Computed values

La2Cr3O12 [Fddd] / r²SCAN / vibrational entropy (50 K) 48 J/(mol K) / vibrational entropy (100 K) 129 J/(mol K) / vibrational entropy (200 K) 275 J/(mol K) / vibrational entropy (298 K) 389 J/(mol K) / vibrational entropy (600 K) 632 J/(mol K) / vibrational entropy (1000 K) 835 J/(mol K)
Cs2SiF6 [Fm-3m] / r²SCAN / isochoric heat capacity (50 K) 69.3 J/(mol K) / isochoric heat capacity (100 K) 103.5 J/(mol K) / isochoric heat capacity (200 K) 152.1 J/(mol K) / isochoric heat capacity (298 K) 180.0 J/(mol K) / isochoric heat capacity (600 K) 210.6 J/(mol K) / isochoric heat capacity (1000 K) 218.7 J/(mol K)
ThC2 [I4/mmm] / r2SCAN, quasi-harmonic to first order, at constant pressure, with the electrons' part, if any / heat capacity at constant pressure at 300 K by r2SCAN 58.5 J/(mol K); vs experimental value: ThC2 (α, monoclinic, C2/c): heat capacity 56.7 J/(mol K)
YMgPd2In4 [Amm2] / r²SCAN / energy above hull 29 meV/atom / cohesive energy 3.55 eV/atom / states at Fermi level 0.36 per eV per atom / unenhanced Sommerfeld coefficient 6.80 mJ/(mol K²) / density 7.60 g/cm³
Ga2V2O7 [C2/c] / r2SCAN+U / vibrational entropy (50 K) 14 J/(mol K) / vibrational entropy (100 K) 51 J/(mol K) / vibrational entropy (200 K) 131 J/(mol K) / vibrational entropy (298 K) 204 J/(mol K) / vibrational entropy (600 K) 364 J/(mol K) / vibrational entropy (1000 K) 496 J/(mol K)
GaZr2Te4 [P2/m] / r2SCAN+rVV10 / energy above hull 111 meV/atom / cohesive energy 4.39 eV/atom / states at Fermi level 0.40 per eV per atom / unenhanced Sommerfeld coefficient 6.58 mJ/(mol K²) / density 5.88 g/cm³ / formation energy with spin-orbit coupling -0.807 eV/atom
VTaFe4 [F-43m] / PBEsol+DMFT / electronic heat capacity coefficient γ 55.056 mJ/(mol K²)
Cr2GaC [P6_3/mmc] / r2SCAN, quasi-harmonic to first order, at constant pressure, with the electrons' part, if any / heat capacity at constant pressure at 300 K by r2SCAN 82.4 J/(mol K)
ZrSiC2 [P6_3mc] / PET-OMAD-S (machine-learned potential) / lowest optical phonon at the zone centre (negative if imaginary) 55.52 cm⁻¹ / mean linear thermal expansion coefficient at 300 K 3.241 10⁻⁶/K / thermal expansion coefficient across the c axis at 300 K 6.953 10⁻⁶/K / thermal expansion coefficient along the c axis at 300 K -4.183 10⁻⁶/K / mean Grüneisen parameter at 300 K 0.704 / heat capacity at constant pressure at 300 K 69.80 J/(mol K)
BaAu8Bi3 [P3m1] / r²SCAN / energy above hull 71 meV/atom / cohesive energy 3.20 eV/atom / states at Fermi level 0.23 per eV per atom / unenhanced Sommerfeld coefficient 6.6 mJ/(mol K²) / density 14.29 g/cm³ / formation energy with spin-orbit coupling -0.154 eV/atom
stumpflite (PtSb) / r²SCAN / vibrational entropy (50 K) 16.0 J/(mol K) / vibrational entropy (100 K) 39.4 J/(mol K) / vibrational entropy (200 K) 70.2 J/(mol K) / vibrational entropy (298 K) 89.4 J/(mol K) / vibrational entropy (600 K) 123.8 J/(mol K) / vibrational entropy (1000 K) 149.2 J/(mol K)
CaAg4Au4 [I4/mmm] / r²SCAN / energy above hull 74 meV/atom / cohesive energy 3.26 eV/atom / states at Fermi level 0.31 per eV per atom / unenhanced Sommerfeld coefficient 6.48 mJ/(mol K²) / density 12.63 g/cm³ / formation energy with spin-orbit coupling -0.226 eV/atom
Hf3RhCo2 [P4/mmm] / PBEsol+DMFT / electronic heat capacity coefficient γ 21.246 mJ/(mol K²)
La14ZnIn [P4/mmm] / r²SCAN / energy above hull 46 meV/atom / cohesive energy 3.78 eV/atom / states at Fermi level 1.01 per eV per atom / unenhanced Sommerfeld coefficient 38.1 mJ/(mol K²) / density 6.37 g/cm³
HfTa2Pd9 [I4/mmm] / r²SCAN / energy above hull 19 meV/atom / cohesive energy 5.53 eV/atom / states at Fermi level 0.31 per eV per atom / unenhanced Sommerfeld coefficient 8.9 mJ/(mol K²) / density 13.45 g/cm³ / formation energy with spin-orbit coupling -0.597 eV/atom
ZrCu4Au [F-43m] / r²SCAN / energy above hull 0.0 meV/atom / cohesive energy 4.40 eV/atom / states at Fermi level 0.62 per eV per atom / unenhanced Sommerfeld coefficient 8.76 mJ/(mol K²) / density 10.87 g/cm³ / formation energy with spin-orbit coupling -0.300 eV/atom
Tm2AlTe [Cmcm] / r2SCAN, harmonic / ratio of the lowest phonon gap's upper edge to its lower (1 if there is no gap) by r2SCAN 1.08 / zero-point energy by r2SCAN 25.4 meV per atom / vibrational entropy at 298 K by r2SCAN 158.8 J/(mol K)
ZrCo3Al2 [P4/mmm] / PBEsol+DMFT / electronic heat capacity coefficient γ 11.232 mJ/(mol K²)
Au5Zn4 [P6_3/mcm] / r²SCAN / energy above hull 25 meV/atom / cohesive energy 2.74 eV/atom / states at Fermi level 0.26 per eV per atom / unenhanced Sommerfeld coefficient 5.58 mJ/(mol K²) / density 14.34 g/cm³ / formation energy with spin-orbit coupling -0.193 eV/atom
VW4O12 [Fmmm] / r2SCAN+U / energy above hull 98 meV/atom / states at Fermi level 0.07 per eV per atom / unenhanced Sommerfeld coefficient 2.7 mJ/(mol K²) / density 7.83 g/cm³ / states at Fermi level with spin-orbit coupling 0.07 per eV per atom
Dy4NiGa12 [Im-3m] / r²SCAN / energy above hull 14 meV/atom / states at Fermi level 0.17 per eV per atom / unenhanced Sommerfeld coefficient 6.8 mJ/(mol K²) / density 8.36 g/cm³
Al2B3P5 [Imm2] / PET-OMAD-S (machine-learned potential) / lowest optical phonon at the zone centre (negative if imaginary) 109.5 cm⁻¹ / mean linear thermal expansion coefficient at 300 K 2.878 10⁻⁶/K / mean Grüneisen parameter at 300 K 0.502 / heat capacity at constant pressure at 300 K 177.3 J/(mol K) / entropy at 298.15 K 154.5 J/(mol K)
BaCu2V2O8 [I-42d] / r²SCAN / vibrational entropy (50 K) 22 J/(mol K) / vibrational entropy (100 K) 77 J/(mol K) / vibrational entropy (200 K) 186 J/(mol K) / vibrational entropy (298 K) 276 J/(mol K) / vibrational entropy (600 K) 468 J/(mol K) / vibrational entropy (1000 K) 624 J/(mol K)
amorphous Ge22As19Se31Te28 / r2SCAN+rVV10 (remark: a learned potential made the glass) / vibrational entropy at 300 K 5.15 k_B per atom / zero-point energy 24.9 meV/atom